Simulation summary

When the Tm-Tb-Cr-Ni compound TmTb2CrNi2 (Pnma) is calculated with DFT-PBE, the unit cell volume is 507.1 Å³ and the number of formula units Z is 4. We ran DFT (r2SCAN) on the zirconium titanium carbide ZrTi2C3 (P-3m1) and found that its unit cell volume (Z = 1) is 66.78 Å³. When the niobium phosphide Nb2P5 (C2/m) is calculated with DFT (r2SCAN), the unit cell volume is 449.7 Å³ and the number of atoms in the cell is 28. We ran DFT (r2SCAN) on the Y-Pd-Zn compound Y6PdZn5 (Immm) and found that its unit cell volume is 537.1 Å³, its number of formula units Z is 2 and its volume per atom is 22.38 Å³. When the V-Mo compound V3Mo (Fm-3m) is calculated with MS-PBEl, the unit cell volume (Z = 4) is 221.8 Å³. We ran PET-OMat-S (machine-learned potential) on Mg2Sc2Au4B (I4/mmm) and found that its unit cell volume (18 atoms) is 325.1 Å³. When Hf3S4Se2 (P31m) is calculated with rVV10, the unit cell volume (Z = 1) is 214.2 Å³. When the Zr-Mn compound ZrMn2 (P63/mmc) is calculated with DFT (r2SCAN), the unit cell volume is 199.4 Å³ and the number of atoms in the cell is 12.